DFT results

r²SCAN gives dysprosium sulfide (Dy2S3) (space group Pnma) (remark: 4f moments left out) a magnetic moment of 0.00 μB/formula unit. LDA gives rhenium telluride (ReTe2) (space group Pa-3) a magnetic moment of 0.00 μB/formula unit. PBE predicts that titanium tantalum aluminum carbide (TiTa8AlC6) (space group P-6m2) has a magnetic moment of 0.40 μB/formula unit. r2SCAN+U predicts that bismuth copper ruthenium oxide (Bi2CuRuO6) (space group P2_1/c) has a magnetic moment of 0.00 μB/formula unit. PBE0 predicts that LiAl(SO4)2 (space group P-4) has a magnetic moment of 0.00 μB/formula unit. r²SCAN gives rubidium tantalum niobium sulfide (RbTa22Nb4S4) (space group P4/mmm) a magnetic moment of 0.00 μB/formula unit. r2SCAN+U predicts that thallium uranium tungsten oxide (Tl2U3WO12) (space group P-1) has a magnetic moment of 0.00 μB/formula unit. r²SCAN gives GaBa2SbO6 (space group Fm-3m) a magnetic moment of 0.00 μB/formula unit. HSE06 gives intermetallic Mn2AlPt (space group P4/mmm) (remark: not the ground state) a magnetic moment of 7.99 μB/formula unit. r²SCAN gives marcasite-type OsTe2 a magnetic moment of 0.00 μB/formula unit. HSE06+D3 predicts that barium iodide (BaI2) (space group P-62m) has a magnetic moment of 0.00 μB/formula unit. r2SCAN+U+rVV10 predicts that cobalt tin oxide (CoSn2O6) (space group P4_2/mnm) has a magnetic moment of 0.00 μB/formula unit. r²SCAN predicts that scandium titanium germanide (ScTiGe4) (space group Amm2) has a magnetic moment of 0.00 μB/formula unit. r2SCAN+rVV10 gives tin selenide (Sn2Se3) (space group Pnma) a magnetic moment of 0.00 μB/formula unit. r²SCAN predicts that hafnium nickel silicide (Hf3NiSi3) (space group C2/m) has a magnetic moment of 0.00 μB/formula unit. revTPSS predicts that titanium platinum carbide (Ti3Pt2C2) (space group R-3m) has a magnetic moment of 0.00 μB/formula unit.